Computed values

Calculations on NbCr$_{2}$O$_{6}$ (Aea2) with PBE+U yield a volume of the unit cell of 459.4 Å³ and a number of formula units Z of 4.

Calculations on Cs$_{3}$AgF$_{4}$ (Immm) with HSE yield a unit cell volume of 402.9 Å³ and a number of atoms in the cell of 16.

With r2SCAN+U, we obtain for Li$_{2}$FeF$_{4}$ (Cmmm) a unit-cell volume of 203.1 Å³ and a number of atoms in the cell of 14.

Calculations on Sr$_{2}$HfTiO$_{6}$ (Pmm2) with SevenNet-l3i5 (machine-learned potential) yield a unit cell volume of 134.1 Å³, a number of formula units Z of 1 and a volume per atom of 13.41 Å³.

Calculations on rock-salt TaC (Fm-3m) with GGA-PBEsol yield a conventional cell volume (Z = 4) of 87.75 Å³ and a volume per atom of 10.97 Å³.

Calculations on ZrCoGe (Pnma) with r²SCAN yield a unit cell volume of 184.1 Å³ and a number of atoms in the cell of 12.

With DFT-LDA, we obtain for SrSnF$_{6}$ (Fm$\bar{3}$m) a unit cell volume (Z = 4) of 644.3 Å³ and a volume per atom of 20.14 Å³.

With PET-OMat-S (machine-learned potential), we obtain for Ce$_{2}$Pt$_{4}$ZnPb$_{3}$ (P$\bar{4}$m2) a cell volume V (Z = 1) of 231.8 Å³.

Calculations on Ga$_{2}$V$_{4}$O$_{9}$ (P$\bar{3}$c1) with r²SCAN yield a unit-cell volume of 297.6 Å³ and a number of formula units Z of 2.

With r2SCAN+rVV10, we obtain for TeSeO (R$\bar{3}$m) a conventional cell volume (hexagonal axes, 18 atoms) of 359.3 Å³.

With r²SCAN, we obtain for NaPaN$_{2}$ (R$\bar{3}$m) a volume of the unit cell (hexagonal axes) of 186.7 Å³ and a number of formula units Z of 3.

With r2SCANh, we obtain for α-MnMoO4 (C2/m) a unit cell volume of 680.6 Å³, a number of formula units Z of 8 and a volume per atom of 14.18 Å³.

With r2SCAN+U, we obtain for Na2NiTiO4 (Pbcm) a conventional cell volume (Z = 4) of 336.0 Å³.

With r²SCAN, we obtain for Na$_{2}$AlInH$_{8}$ (Amm2) a conventional cell volume of 337.6 Å³, a number of formula units Z of 2 and a volume per atom of 14.07 Å³.

Calculations on Zr$_{2}$Ti$_{2}$Fe$_{2}$As$_{3}$ (Amm2) with r²SCAN yield a volume of the unit cell (18 atoms) of 275.9 Å³.

Calculations on Rb$_{2}$VCl$_{4}$ (I4/mmm) with r2SCAN+U+rVV10 yield a cell volume V of 392.4 Å³, a number of formula units Z of 2 and a volume per atom of 28.03 Å³.

Calculations on C$_{14}$H$_{18}$Cl$_{2}$N$_{2}$O$_{2}$Ti (Cc) with r2SCAN+rVV10 yield a volume of the unit cell of 1610 Å³, a number of atoms in the cell of 156 and a volume per atom of 10.32 Å³.

With r²SCAN, we obtain for MgZn$_{4}$Te$_{4}$S (I$\bar{4}$) a volume of the unit cell (20 atoms) of 548.6 Å³.

With r²SCAN, we obtain for Ho4OsCu3 (Pmn21) a conventional cell volume of 333.0 Å³ and a number of formula units Z of 2.

Calculations on Li$_{2}$Ru$_{2}$BAs$_{2}$ (I4/mmm) with r²SCAN yield a unit cell volume (14 atoms) of 214.6 Å³.

With GGA-PBEsol, we obtain for SrAgP (P$\bar{6}$m2) a volume of the conventional unit cell (Z = 1) of 68.41 Å³.

With HSE03, we obtain for hcp metallic lithium a volume of the unit cell (2 atoms) of 41.00 Å³.

Calculations on iridium diphosphide (IrP$_{2}$) (P2$_{1}$/c) with PET-OMat-S+D3(BJ) (machine-learned potential) yield a volume of the conventional unit cell of 180.5 Å³, a number of formula units Z of 4 and a volume per atom of 15.04 Å³.

Calculations on SC16 GaAs (Pa-3) with GFN1-xTB (tight binding) yield a cell volume V of 353.6 Å³ and a number of atoms in the cell of 16.

With TPSS, we obtain for InScN$_{2}$ (Pmc2$_{1}$) a unit cell volume of 121.9 Å³ and a number of formula units Z of 2.

Calculations on In2GaP3 (Cm) with GGA-PBEsol yield a conventional cell volume (24 atoms) of 564.6 Å³.

With GGA-PBEsol, we obtain for heptachromium tricarbide (Cr$_{7}$C$_{3}$) (Pnma) a unit cell volume (Z = 4) of 363.6 Å³ and a volume per atom of 9.090 Å³.

Calculations on AgBiSb$_{2}$Te$_{4}$ (I4/mmm) with HSE yield a unit cell volume (16 atoms) of 482.1 Å³.

With PET-OMat-S (machine-learned potential), we obtain for nickel monoarsenide (NiAs) (Fm$\bar{3}$m) a unit-cell volume (8 atoms) of 118.8 Å³.

Calculations on scheelite lutetium orthoniobate (I4$_{1}$/a) with r²SCAN yield a unit cell volume (24 atoms) of 286.4 Å³.

With DFT-LDA, we obtain for TaWAs$_{2}$ (Imm2) a volume of the unit cell (Z = 2) of 129.2 Å³ and a volume per atom of 16.15 Å³.

Calculations on V$_{2}$B (I4/m) with r²SCAN yield a conventional cell volume of 125.0 Å³ and a number of formula units Z of 4.